Computed values

HSE06 gives CuCoPu2O8 (Cmmm) a calculated direct gap Eg^dir of 1.91 eV. r2SCAN predicts that AlCa₂GeAs (P2₁/m) has a calculated direct gap Eg^dir of 0.17 eV. HSE06 gives Sr3SbBr3 (Pmma) a calculated direct gap Eg^dir of 1.99 eV. HSE06 predicts that ordered InAs₀.₂₅P₀.₇₅ (Amm2) has a calculated direct gap Eg^dir of 1.11 eV. r2SCAN+rVV10 predicts that PtRb₂Br₂Cl₄ (I4/mmm) has a calculated direct gap Eg^dir of 1.68 eV and a bandgap calculated with spin–orbit coupling (SOC) of 1.49 eV. HSE06 gives Bi₃KO₄Cl₂ (Cmcm) a calculated direct gap Eg^dir of 3.67 eV, a bandgap calculated with spin–orbit coupling (SOC) of 3.37 eV and a calculated direct band gap with SOC of 3.39 eV. r2SCAN+rVV10 predicts that CdNdKCl₆ (P-31c) (remark: 4f levels left out) has a calculated direct gap Eg^dir of 4.89 eV. HSE06 gives SnZnTl₂Te₄ (I-42m) a calculated direct gap Eg^dir of 1.02 eV. r2SCAN gives HfScLaO₅ (C2/m) a calculated direct gap Eg^dir of 4.22 eV. r2SCAN+rVV10 predicts that SmSeCl (Pmmn) (remark: 4f levels left out) has a calculated direct gap Eg^dir of 2.69 eV. HSE06 gives Er₂BaO₄ (Pnma) (remark: 4f levels left out) a calculated direct gap Eg^dir of 4.79 eV. HSE06 gives C₁₀H₈AgN₃O₂ (P2/c) a calculated direct gap Eg^dir of 2.34 eV and a bandgap calculated with spin–orbit coupling (SOC) of 2.16 eV.